1T-IrTe2 was studied in vdW-DF-cx, where its net moment equals 0.00 μB per formula unit.